r²SCAN+rVV10 shifted to the HSE06 gap predicts that NaNdGa4Se8 in Fddd has a refractive index at long wavelengths of 2.55, an electronic permittivity of 6.51, a refractive index at 589 nm of 2.73, a birefringence at long wavelengths of 0.192, a birefringence at 589 nm of 0.244 and an onset of direct absorption at 1 per μm of 2.91 eV.
DFT (r2SCAN) predicts that Cu2O(SO4) in C2/m (remark: elastically unstable) has an elastic constant (C11) of 121 GPa, an elastic constant (C12) of 65.7 GPa, an elastic constant (C13) of 79.4 GPa, an elastic constant (C22) of 135 GPa, an elastic constant (C23) of 74.2 GPa and an elastic constant (C33) of 186 GPa.
rev-vdW-DF2 gives MgCu2-type HfMo₂ a lattice constant a of 7.528 Å. In the lab, HfMo2 (Fd-3m) shows a = 7.555 Å (η, MgCu2 type).
DFT (r2SCAN) predicts that AcScZn₂Al₂ in P3̄m1 has a unscreened plasma energy of free electrons of 3.90 eV, a least unscreened plasma energy over polarisations of 2.26 eV, a lowest plasmon of 12.51 eV, a sunlight absorbed by an opaque piece of 45 %, a daylight through a 10 nm film of 24 % and a width of hyperbolic range of 0.00 eV.